Simulation summary

Task: estimate the hybrid DFT (HSE06) result for the (010) facet of InGaBP3 (Cm) (t_film = 5.5 Å).
Answer: surface energy 0.78 J/m²

Task: estimate the r2SCAN+rVV10 with HSE06 band edges result for a film of cubic FeRh(110) on cubic ScF3(110) (remark: this method failed a lab check: a barrier's change between two metals on one substrate).
Answer: electron barrier 2.86 eV and hole barrier 5.93 eV

Q: What does r2SCAN+rVV10 give for HSCl7 (P-1)?
A: The electron mass (at 3° from [1−10]) is 0.97 m_e, the electron mass (at 6° from [11−1]) is 1.1 m_e and the electron mass (at 13° from [111]) is 1.8 m_e.

Task: estimate the DFT (r2SCAN) result for ordered GaSb0.125As0.875 (F-43m) (remark: without LO-TO splitting).
Answer: highest zone-center phonon 260 cm⁻¹